tetragonal Hf2 In1 Ti1 (space group P4/mmm)
functional: DFT-r2SCAN
quadrupole coupling size (Ti): 25.5 MHz
highest NQR line (Ti): 5.47 MHz
field gradient Vzz (In): -5.48 ×10²¹ V/m²
field gradient's asymmetry (In): 0.00
quadrupole coupling size (In): 102 MHz
highest NQR line (In): 17.0 MHz

orthorhombic Br4 Cu2 K1 Tl1 (space group I222)
functional: r²SCAN+rVV10
quadrupole coupling size (Br): 145 MHz
highest NQR line (Br): 74.3 MHz

monoclinic Bi1 Cl6 K2 Li1 (space group P21/c)
functional: r²SCAN+rVV10
quadrupole coupling size (Li): 0.019 MHz
highest NQR line (Li): 0.010 MHz
field gradient Vzz (Bi): -2.10 ×10²¹ V/m²
field gradient's asymmetry (Bi): 0.40
quadrupole coupling size (Bi): 21.5 MHz
highest NQR line (Bi): 3.53 MHz

Ca2MgTeO6 (space group C2/m)
functional: DFT-r2SCAN
quadrupole coupling size (Mg): 1.67 MHz
highest NQR line (Mg): 0.443 MHz
field gradient Vzz (Te): -0.97 ×10²¹ V/m²
field gradient's asymmetry (Te): 0.94

trigonal Ba1 Nb1 S6 Ta1 (space group P3)
functional: r²SCAN+rVV10
quadrupole coupling size (Ta): 1195 MHz
highest NQR line (Ta): 256 MHz
field gradient Vzz (Nb): -4.90 ×10²¹ V/m²
field gradient's asymmetry (Nb): 0.00
quadrupole coupling size (Nb): 37.9 MHz
highest NQR line (Nb): 6.32 MHz

hexagonal Eu3 Ga1 Na3 Sb4 (space group P63mc)
functional: r²SCAN+rVV10
quadrupole coupling size (Eu): 94.1 MHz
highest NQR line (Eu): 25.9 MHz
field gradient Vzz (Ga): 3.55 ×10²¹ V/m²
field gradient's asymmetry (Ga): 0.00
quadrupole coupling size (Ga): 14.7 MHz
highest NQR line (Ga): 7.35 MHz

trigonal O6 Pb1 Pd1 Te1 (space group P-31c)
functional: DFT-r2SCAN
quadrupole coupling size (O): 8.36 MHz
highest NQR line (O): 2.42 MHz

monoclinic Bi1 Ca2 Ir1 O6 (space group P21/c)
functional: DFT-r2SCAN
quadrupole coupling size (Bi): 86.8 MHz
highest NQR line (Bi): 14.0 MHz

rhombohedral Nb6 Ni6 Ta1 (space group R-3m)
functional: DFT-r2SCAN
quadrupole coupling size (Ni): 3.51 MHz
highest NQR line (Ni): 1.77 MHz

trigonal Cs1 K2 O8 P2 Sc1 (space group P-3m1)
functional: DFT-r2SCAN
quadrupole coupling size (K): 0.446 MHz
highest NQR line (K): 0.223 MHz
field gradient Vzz (Sc): 1.45 ×10²¹ V/m²
field gradient's asymmetry (Sc): 0.00
quadrupole coupling size (Sc): 7.73 MHz
highest NQR line (Sc): 1.66 MHz

dissakisite-(La) (CaLaMgAl2Si3O12(OH))
functional: DFT-r2SCAN
quadrupole coupling size (La): 87.7 MHz
highest NQR line (La): 18.7 MHz
field gradient Vzz (Mg): -2.80 ×10²¹ V/m²
field gradient's asymmetry (Mg): 0.18
quadrupole coupling size (Mg): 13.5 MHz
highest NQR line (Mg): 4.02 MHz

KSr(NH2)3 (space group P21/c)
functional: DFT-r2SCAN
quadrupole coupling size (Sr): 45.7 MHz
highest NQR line (Sr): 7.29 MHz

BaAu4Ga4 (space group P42/nmc)
functional: DFT-r2SCAN
quadrupole coupling size (Ga): 7.83 MHz
highest NQR line (Ga): 3.91 MHz

La2Rh6Sb (space group C2/m)
functional: DFT-r2SCAN
quadrupole coupling size (Sb): 102 MHz
highest NQR line (Sb): 30.5 MHz

K2Cu3MgF12 (space group R-3m)
functional: DFT-r2SCAN
quadrupole coupling size (Cu): 49.1 MHz
highest NQR line (Cu): 24.7 MHz
field gradient Vzz (Mg): 0.61 ×10²¹ V/m²
field gradient's asymmetry (Mg): 0.27
quadrupole coupling size (Mg): 2.95 MHz
highest NQR line (Mg): 0.873 MHz

orthorhombic Co2 Ta3 Zr1 (space group Fmm2)
functional: DFT-r2SCAN
quadrupole coupling size (Co): 16.0 MHz
highest NQR line (Co): 3.38 MHz

orthorhombic Al1 Au5 Mg2 (space group Pbam)
functional: DFT-r2SCAN
quadrupole coupling size (Al): 3.80 MHz
highest NQR line (Al): 1.06 MHz

tetragonal Au1 Gd1 Pd1 Si2 (space group I-4m2)
functional: DFT-r2SCAN
quadrupole coupling size (Pd): 15.1 MHz
highest NQR line (Pd): 4.54 MHz

orthorhombic Na2 O5 Ti1 V1 (space group Cmc21)
functional: r²SCAN+U
quadrupole coupling size (V): 5.33 MHz
highest NQR line (V): 1.13 MHz

tetragonal Ca2 Ga1 P2 Rh5 (space group P4/mbm)
functional: DFT-r2SCAN
quadrupole coupling size (Ga): 10.5 MHz
highest NQR line (Ga): 5.23 MHz
field gradient Vzz (P): -1.00 ×10²¹ V/m²
field gradient's asymmetry (P): 0.15

tetragonal Cu1 Hf4 Mn1 (space group P4/mmm)
functional: DFT-r2SCAN
quadrupole coupling size (Cu): 19.7 MHz
highest NQR line (Cu): 9.84 MHz

tetragonal Bi4 In1 Sr2 (space group I4/mmm)
functional: r²SCAN+rVV10
quadrupole coupling size (In): 96.4 MHz
highest NQR line (In): 16.1 MHz
field gradient Vzz (Bi): -73.1 ×10²¹ V/m²
field gradient's asymmetry (Bi): 0.61
quadrupole coupling size (Bi): 746 MHz
highest NQR line (Bi): 120 MHz

LaMgCu (space group C2/m)
functional: DFT-r2SCAN
quadrupole coupling size (Mg): 3.40 MHz
highest NQR line (Mg): 0.931 MHz
field gradient Vzz (Cu): 6.61 ×10²¹ V/m²
field gradient's asymmetry (Cu): 0.36
quadrupole coupling size (Cu): 35.2 MHz
highest NQR line (Cu): 18.0 MHz

Na6BaO4 (space group P42/nmc)
functional: DFT-r2SCAN
quadrupole coupling size (O): 1.88 MHz
highest NQR line (O): 0.548 MHz